| Compound | Symmetry | Functional | Energy relative to the P-3m1 structure [meV/atom] |
|---|---|---|---|
| La2O3 | R-3c | AM05 | 62.96 |